Computed values

According to r2SCAN meta-GGA, K2Pd3S4 (Fddd) has a percent change of axes for 1 percent of volume (a) of 0.09, a percent change of axes for 1 percent of volume (b) of 0.24 and a percent change of axes for 1 percent of volume (c) of 0.67. According to r2SCAN meta-GGA, K3Si(NO3)F6 (P6_3/mmc) has a percent change of axes for 1 percent of volume (a) of 0.28 and a percent change of axes for 1 percent of volume (c) of 0.43.